Calculated properties

tetragonal ZnSnO2 in I4mm
functional: r²SCAN
volume per atom: 15.9 A^3/atom